Simulation summary

amorphous-SiO₂/mostly crystalline HfO₂ interface with an oxide layer of B and Bi in a 50:50 ratio; r²SCAN (remark: a learned potential made the glass); threshold shift: -0.601 V; added thickness: 2.643 Å; energy per cation from its crystalline oxide: -0.207 eV